Calculations on Sr3Pt2Si4 (space group C2/m) with DFT-r2SCAN yield a shear modulus of 44.3 GPa, a Young's modulus of 112 GPa, a Poisson ratio of 0.26, a density of 6.07 g/cm³, a hydrostatic bulk modulus of 74.7 GPa and a universal anisotropy index of 0.52.

With DFT-r2SCAN, we obtain for La5Ni4Cu2In11 (space group Cmmm) a shear modulus of 35 GPa and a Young's modulus of 92 GPa.

With DFT-r2SCAN, we obtain for Ba5Rh2Pd2Ge4H5F (space group I-4m2) a shear modulus of 16 GPa and a Young's modulus of 44 GPa.

Calculations on Au5Zn2 (space group C2/c) with DFT-r2SCAN yield a shear modulus of 21.2 GPa, a Young's modulus of 60.2 GPa, a Poisson ratio of 0.42, a density of 15.9 g/cm³, a hydrostatic bulk modulus of 127 GPa and a universal anisotropy index of 1.6.

Calculations on FeCoSi2 (space group P2_1) with DFT-r2SCAN yield a shear modulus of 145 GPa and a Young's modulus of 361 GPa.

With r2SCAN+rVV10, we obtain for Sr2RuH6 (space group Fm-3m) a shear modulus of 36 GPa and a Young's modulus of 88 GPa.

With r2SCAN+rVV10, we obtain for K3NbSe4 (space group Pnma) a shear modulus of 8.5 GPa, a Young's modulus of 22.2 GPa, a Poisson ratio of 0.30, a density of 3.43 g/cm³, a hydrostatic bulk modulus of 18.8 GPa and a universal anisotropy index of 0.23.

Calculations on ZrMoO5 (space group C2/c) with DFT-r2SCAN yield a shear modulus of 29 GPa and a Young's modulus of 69 GPa.